Calculated properties

PrNaO₂ in I4₁/amd, temp. 600 K by DFT (r2SCAN) → median mean free path Λ of thermal energy carriers 18 nm, median phonon group velocity (heat-carrying modes) 2.8 km s⁻¹, κ-weighted median phonon relaxation time 4.9 ps
Fe₆TaTi₅ in Cmmm by DFT (r2SCAN) → magnetic moment 0.10 μB per atom
PaKO₃ in Pm-3m by DFT (r2SCAN) → modulus of rigidity 68 GPa, E-modulus 176 GPa
MnWB₂ in Amm2 by DFT (r2SCAN) → total DOS at the Fermi energy calculated with SOC 0.20 per eV per atom, cohesive energy with SOC 6.23 eV per atom